First-principles data

Sn2BeMgP4 (I-4, No. 82), Sb_Sn defect, on the 2b lattice site at 0, 0, 0.5 by r2SCAN with HSE06 band edges -> transition level above valence band (+1/0) 1.51 eV, transition level below conduction band (+1/0) 0.37 eV
AlAsO4 (Cmmm, No. 65), temperature: 300 by HSE06 -> lattice thermal conductivity in its best direction at 300 K by the Boltzmann equation in HSE06 70.36 W/(m K), mean lattice thermal conductivity with one isotope of each element at 300 K by the Boltzmann equation in HSE06 51.18 W/(m K), share of the heat-carrying phonons' scattering that is by four-phonon collisions at 300 K by the Boltzmann equation in HSE06 4.2 %, free path beyond which half of the heat is carried at 300 K by the Boltzmann equation in HSE06 76.5 nm, lattice thermal conductivity along a at 300 K by the Boltzmann equation in HSE06 55.73 W/(m K), lattice thermal conductivity along b at 300 K by the Boltzmann equation in HSE06 27.15 W/(m K)
AuPd2AgO4 (P2/m, No. 10), S_O defect (3-fold site), 1/12 substitution by HSE06 -> substitution energy 0.54 eV
Co2O5P (C2/c, No. 15), temp. 600 K by r2SCAN+U -> cubic forces at classical thermal displacements percent of harmonic 20, four phonon percent of heat carrying phonons scattering 20, tunnelling percent of conductivity 22
ZnxMg1−xGeAs2 (x = 0.375) (I-42d, No. 122), random alloy by HSE06 -> theoretical band gap 1.28 eV
Fm-3m LiF(100) on P-3m1 MgAl2C2(0001) by r2SCAN+rVV10 -> work of separation 0.507 J/m², shortest distance across 2.07 Å, interface dipole -1.66 eV
Ca2B2O5 (P2_1/c, No. 14) by r²SCAN -> static permittivity 7.6
AlGa3Ca4 (Pmm2, No. 25) by r²SCAN -> volume 26.2 Å³ per atom